formula & symmetry & method & result \\
\hline
potassium tantalum oxide (KTaO$_{3}$) & R$\bar{3}$ & PBEsol & cell volume (hexagonal axes) 452.2 Å³; number of formula units Z 6 \\
Ti$_{6}$CuTe$_{2}$ & P$\bar{6}$2m & r2SCAN+SOC & conventional cell volume (Z = 1) 158.5 Å³ \\
SrLaScO$_{4}$ & I4mm & PBE & volume of the unit cell 208.8 Å³; number of atoms in the cell 14; volume per atom 14.91 Å³ \\
chalcopyrite ZnGeAs2 & I-42d & r2SCAN & unit cell volume (Z = 4) 360.5 Å³ \\
chalcopyrite BeSnAs2 & I-42d & PET-OMAD-S+D3(BJ) (machine-learned potential) & volume of the unit cell (16 atoms) 338.7 Å³; volume per atom 21.17 Å³ \\
La$_{4}$In$_{2}$O & I4/mmm & MACE-MPA-0 (machine-learned potential) & volume of the unit cell (14 atoms) 412.8 Å³ \\
Cs$_{3}$GeSe$_{3}$ & C2/m & r2SCAN+rVV10 & conventional cell volume (28 atoms) 1067 Å³; volume per atom 38.11 Å³ \\
NiMnPdS$_{4}$ & Imma & r2SCAN & unit cell volume 466.8 Å³; number of atoms in the cell 28 \\
Sr$_{2}$GaTiO$_{6}$ & Fm$\bar{3}$m & r2SCAN & unit cell volume 476.8 Å³; number of formula units Z 4 \\
Rh$_{2}$In$_{3}$ & P$\bar{3}$m1 & r2SCAN+rVV10 & unit cell volume 94.62 Å³; number of formula units Z 1 \\
CsAlS2 & C2/c & LDA & unit cell volume 453.4 Å³; number of atoms in the cell 16; volume per atom 28.34 Å³ \\
ZrHfZn4 & F-43m & HSE12s & unit cell volume 406.7 Å³; number of formula units Z 4 \\
NbW & Pm$\bar{3}$m & r2SCAN & unit cell volume 33.68 Å³; number of atoms in the cell 2 \\
calcium acetylide (CaC$_{2}$) & I4/mmm & r2SCAN0 & cell volume V 95.58 Å³; number of atoms in the cell 6 \\
TiNiGe$_{4}$ & F222 & MACE-MPA-0 (machine-learned potential) & unit cell volume 381.3 Å³; number of formula units Z 4 \\
VPbO$_{2}$ & R$\bar{3}$m & HSE06 & volume of the conventional unit cell (hexagonal axes, 12 atoms) 172.5 Å³; volume per atom 14.37 Å³ \\
ordered Zr$_{0.5}$Ti$_{0.5}$O$_{2}$ & C2/m & PBE & cell volume 314.7 Å³; number of atoms in the cell 24; volume per atom 13.11 Å³ \\
YScCS & R3m & PET-OMat-S (machine-learned potential) & unit-cell volume (hexagonal axes) 205.8 Å³; number of formula units Z 3 \\
ScInO3 & R3c & PBE & volume of the unit cell (hexagonal axes, 30 atoms) 377.2 Å³ \\
Si$_{4}$C$_{3}$Ge & P$\bar{4}$3m & BEEF-vdW & volume of the unit cell 102.8 Å³; number of formula units Z 1 \\
beryllium telluride (BeTe) & P4$_{2}$/mnm & HSE06 & cell volume 187.5 Å³; number of formula units Z 4 \\
Co$_{3}$Ni$_{2}$Si$_{10}$ & Immm & SevenNet-l3i5 (machine-learned potential) & volume of the conventional unit cell 387.5 Å³; number of formula units Z 2 \\
YAlNAs & P3m1 & r2SCAN & unit cell volume 81.32 Å³; number of atoms in the cell 4 \\
TaMo$_{3}$N$_{4}$ & P$\bar{6}$m2 & r2SCAN+SOC & unit cell volume 81.52 Å³; number of formula units Z 1 \\
chalcopyrite lithium aluminum ditelluride & - & r2SCAN & volume of the unit cell (Z = 4) 483.7 Å³; volume per atom 30.23 Å³ \\
CoPd$_{5}$Si$_{3}$ & Amm2 & PBEsol & volume of the unit cell (Z = 2) 240.7 Å³; volume per atom 13.37 Å³ \\
CsRb$_{3}$Li$_{2}$Sb$_{2}$ & Pm & PBEsol & cell volume V 313.2 Å³; number of formula units Z 1 \\
Mg6Ir4ZnCdSi4 & Cm & SevenNet-l3i5 (machine-learned potential) & unit cell volume 536.2 Å³; number of atoms in the cell 32 \\
Y$_{3}$Ni$_{3}$Mg$_{2}$N$_{2}$ & R$\bar{3}$m & PET-OMat-S (machine-learned potential) & cell volume (hexagonal axes, 60 atoms) 1016 Å³; volume per atom 16.93 Å³ \\
MgFe$_{4}$Al$_{8}$ & I4/mmm & r2SCAN & unit cell volume (26 atoms) 346.8 Å³; volume per atom 13.34 Å³ \\
Lu3SeSF5 & R3m & r2SCAN+rVV10 & conventional cell volume (hexagonal axes) 425.1 Å³; number of atoms in the cell 30 \\
Nd3Co2Ge3 & Cmcm & PBE & volume of the conventional unit cell (32 atoms) 669.1 Å³ \\